Calculated properties

Compound; Space group; Functional; Refractive index at long wavelengths; Electronic permittivity; Refractive index at 589 nm; Birefringence at long wavelengths; Birefringence at 589 nm; Onset of direct absorption at 1 per μm [eV]
ScAgCaSe3; Cmcm; r²SCAN shifted to the HSE06 gap; 2.77; 7.70; 3.15; 0.055; 0.080; 1.97